Simulation summary

Within r²SCAN+rVV10, Fr4TeSe (P4/mmm) is found to have an electron density-of-states effective mass of 0.28 m₀, an effective density of states for electrons at T = 300 K of 3.6e+18 cm^-3, an energy distance from the lowest conduction band to the next of 0.93 eV, a valence-band hole effective mass of 2.3 m₀, a valence band DOS mass of 4.1 m₀ and an effective density of states in the valence band at 300 K of 2.1e+20 cm^-3.
orthorhombic Bi₂O₂S (021) covered by body-centered tetragonal In (110) was studied in r²SCAN+rVV10 (remark: this method failed a lab check: work of separation), where its interfacial work of separation equals 0.67 J/m2.
Within r²SCAN, pseudocubic Si₃P₄ (P-43m, no. 215) is found to have an E_f of -0.14 eV per atom.
tetragonal Ga₇Ni₂Co (I4/mmm, no. 139) was studied in r²SCAN, where its modulus of rigidity equals 53 GPa and its Young's modulus E equals 139 GPa.